Q: What does DFT (r2SCAN) give for Y<sub>2</sub>RhPt [#123]?
A: The imaginary dielectric function ε<sub>2</sub> (interband only) at 0.5 eV is 47, the imaginary dielectric function ε<sub>2</sub> (interband only) at 0.75 eV is 26, the imaginary dielectric function ε<sub>2</sub> (interband only) at 1 eV is 19, the imaginary dielectric function ε<sub>2</sub> (interband only) at 1.25 eV is 16, the imaginary dielectric function ε<sub>2</sub> (interband only) at 1.5 eV is 15 and the imaginary dielectric function ε<sub>2</sub> (interband only) at 2 eV is 9.6.

Task: estimate the DFT (r2SCAN) result for Ta6Mo5Au [Immm].
Answer: imaginary dielectric function ε<sub>2</sub> (interband only) at 3 eV 19 and imaginary dielectric function ε<sub>2</sub> (interband only) at 5 eV 16

Q: What does DFT (r2SCAN) give for MgPdSn3 [C2/m]?
A: The imaginary dielectric function ε<sub>2</sub> (interband only) at 0.5 eV is 104, the imaginary dielectric function ε<sub>2</sub> (interband only) at 0.75 eV is 68, the imaginary dielectric function ε<sub>2</sub> (interband only) at 1 eV is 52, the imaginary dielectric function ε<sub>2</sub> (interband only) at 1.25 eV is 44, the imaginary dielectric function ε<sub>2</sub> (interband only) at 1.5 eV is 39 and the imaginary dielectric function ε<sub>2</sub> (interband only) at 2 eV is 31.

Q: What does DFT (r2SCAN) give for Li<sub>3</sub>Cu<sub>2</sub>Ge<sub>2</sub> [#166]?
A: The imaginary dielectric function ε<sub>2</sub> (interband only) at 3 eV is 9.2 and the imaginary dielectric function ε<sub>2</sub> (interband only) at 5 eV is 7.7.

Task: estimate the DFT (r2SCAN) result for Sc<sub>3</sub>Ru<sub>3</sub>Ge<sub>2</sub>B [#189].
Answer: imaginary dielectric function ε<sub>2</sub> (interband only) at 3 eV 21 and imaginary dielectric function ε<sub>2</sub> (interband only) at 5 eV 11

Q: What does DFT (r2SCAN) give for La<sub>2</sub>Pd<sub>4</sub>In<sub>3</sub> [#64]?
A: The imaginary dielectric function ε<sub>2</sub> (interband only) at 3 eV is 11 and the imaginary dielectric function ε<sub>2</sub> (interband only) at 5 eV is 7.2.

Task: estimate the DFT (r2SCAN) result for Mg2Ga3 [P4/mbm].
Answer: imaginary dielectric function ε<sub>2</sub> (interband only) at 0.5 eV 72, imaginary dielectric function ε<sub>2</sub> (interband only) at 0.75 eV 53, imaginary dielectric function ε<sub>2</sub> (interband only) at 1 eV 21, imaginary dielectric function ε<sub>2</sub> (interband only) at 1.25 eV 27, imaginary dielectric function ε<sub>2</sub> (interband only) at 1.5 eV 28 and imaginary dielectric function ε<sub>2</sub> (interband only) at 2 eV 29

Task: estimate the DFT (r2SCAN) result for Fe<sub>3</sub>Rh<sub>4</sub>Zn [#47].
Answer: imaginary dielectric function ε<sub>2</sub> (interband only) at 0.5 eV 12, imaginary dielectric function ε<sub>2</sub> (interband only) at 0.75 eV 13, imaginary dielectric function ε<sub>2</sub> (interband only) at 1 eV 24, imaginary dielectric function ε<sub>2</sub> (interband only) at 1.25 eV 30, imaginary dielectric function ε<sub>2</sub> (interband only) at 1.5 eV 32 and imaginary dielectric function ε<sub>2</sub> (interband only) at 2 eV 30